DFT results

PBE0 gives the V_Y-N_O complex in bixbyite O3Y2 (remark: N_O–v_Y(-4) may not be converged) a binding energy (positive if they attract) (N_O(-1) + v_Y(-3) → N_O–v_Y(-4)) of -1.56 eV. HSE06 gives the F_i-C_O complex in monoclinic HfO2 (remark: C_O–F_i(+3) can rearrange into a lower defect; C_O–F_i can rearrange into a lower defect; F_i can rearrange into a lower defect) a binding energy (positive if they attract) (Fermi level at mid-gap) of 2.20 eV. HSE06 predicts that the Mg_Si-B_C complex in 4H-CSi (P6_3mc) (remark: B_C–Mg_Si can rearrange into a lower defect) has a binding energy (positive if they attract) (Fermi level at mid-gap) of 0.02 eV, a binding energy (positive if they attract) (Fermi level at the conduction band's bottom) of -1.76 eV and a binding energy (positive if they attract) (between neutral defects) of 1.38 eV. HSE06 predicts that Ga on Al's site next to interstitial Cu in α-Al2O3 (R-3c) has a binding energy (positive if they attract) (Fermi level at the valence band's top) of -0.03 eV, a binding energy (positive if they attract) (Fermi level at mid-gap) of 0.07 eV and a binding energy (positive if they attract) (between neutral defects) of 1.23 eV. HSE06 gives the Ge_Si-C_N complex in β-N4Si3 a binding energy (positive if they attract) (Fermi level at the valence band's top) of 0.30 eV, a binding energy (positive if they attract) (Fermi level at mid-gap) of 0.23 eV and a binding energy (positive if they attract) (between neutral defects) of 0.22 eV. HSE06 gives the N_O-N_O complex in monoclinic O2Zr (P2_1/c) a binding energy (positive if they attract) (Fermi level at mid-gap) of -0.04 eV, a binding energy (positive if they attract) (Fermi level at the conduction band's bottom) of -0.21 eV and a binding energy (positive if they attract) (between neutral defects) of 1.82 eV. HSE06 predicts that the Fe_Ga-Cl_O complex in beta-Ga2O3 has a binding energy (positive if they attract) (Cl_O(+1) + Fe_Ga(0) → Cl_O–Fe_Ga(+1)) of 0.03 eV and a binding energy (positive if they attract) (Cl_O(+1) + Fe_Ga(-1) → Cl_O–Fe_Ga(0)) of 0.79 eV. HSE06 gives the F_i-W_In complex in GaInO4Zn (P2/m) (alloy in an ordered configuration) (remark: F_i can rearrange into a lower defect) a binding energy (positive if they attract) (W_In(+2) + F_i(-1) → W_In–F_i(+1)) of 1.19 eV. r2SCAN gives the H_i-Ti_In complex in bixbyite In2O3 (Ia-3) a binding energy (positive if they attract) (Ti_In(+1) + H_i(+1) → Ti_In–H_i(+2)) of -0.26 eV. HSE06 predicts that the Li_i-V_Si complex in low quartz (O2Si) (remark: the host may rearrange around v_Si–Li_i(-1)) has a binding energy (positive if they attract) (Fermi level at mid-gap) of 3.21 eV. HSE06 predicts that the Na_i-B_Si complex in diamond cubic Si (Fd-3m) has a binding energy (positive if they attract) (Fermi level at the valence band's top) of 0.28 eV, a binding energy (positive if they attract) (Fermi level at mid-gap) of 0.28 eV, a binding energy (positive if they attract) (Fermi level at the conduction band's bottom) of 0.28 eV and a binding energy (positive if they attract) (between neutral defects) of 1.42 eV.